Calculated properties

calcium zinc phosphide (Ca2Zn2P3) [C2/m]; r2SCAN; ΔE_hull 14 meV atom⁻¹; cohesive energy 3.43 eV/atom; density 3.64 g/cm^3